- Tl2CaGeTe4 (I-42m, no. 121): r2SCAN+rVV10 calculated energy gap 0.49 eV
- Sr2Sb2O3Se2 (C2, no. 5): hybrid DFT (HSE06) calculated energy gap 2.08 eV
- pyrochlore Pb2Ta2O7 (Fd-3m, no. 227): DFT (PBEsol) calculated energy gap 1.65 eV
- RbYO2 (R-3m, no. 166): hybrid DFT (HSE06) calculated energy gap 5.17 eV
- CrB-type CaSi, (100) surface, film thickness 11.2 Å: DFT (PBEsol) calculated energy gap 0.00 eV
- In2GaAlO6 (R3, no. 146): optB88-vdW calculated energy gap 2.23 eV
- Sc2PbSi (Pmn2_1, no. 31): DFT (PBE) calculated energy gap 0.00 eV
- w-BN (P63mc): DFT (PBEsol) calculated energy gap 4.95 eV [experiment: BN (hexagonal, P63/mmc): band gap = 6.4 eV (approximate)]
- TiTaRu4 (F-43m, no. 216): DFT (PBE) calculated energy gap 0.00 eV
- Pu (I4/mmm, no. 139): DFT (PBE) calculated energy gap 0.00 eV [experiment: band gap = 0 eV (δ', metallic, no gap)]
- HfZrTi2Si4Ge4 (P2, no. 3): MS2 calculated energy gap 0.00 eV
- SnSi2Ge3 (Imm2, no. 44), -3% strain along the [010] axis, no transverse cell relaxation: HSE06@PBE calculated energy gap 0.69 eV